Simulation summary

At the r2SCAN meta-GGA level, RbGa3P6O20 [C2221] shows a volume of the conventional unit cell of 1585 Å³ and a number of formula units Z of 4. According to r²SCAN+U, Cu2FeVO4 [P21/m] has a volume of the conventional unit cell of 181.8 Å³, a number of atoms in the cell of 16 and a volume per atom of 11.36 Å³.